Calculated properties

crystal; space group; functional; result
TiCo2RuSi5; P3m1; DFT-PBEsol; "volume of the conventional unit cell 124.8 Å³; number of atoms in the cell 9; volume per atom 13.87 Å³"
GdAs23Te12Se24; Cm; r2SCAN+rVV10; "volume of the conventional unit cell (120 atoms) 3131 Å³; volume per atom 26.09 Å³"
Ti4Co3; R-3; DFT (r2SCAN); "volume of the conventional unit cell (hexagonal axes) 579.6 Å³; number of atoms in the cell 42"
Sb2Te3; Fdd2; DFT (LDA); volume of the conventional unit cell (Z = 8) 1238 Å³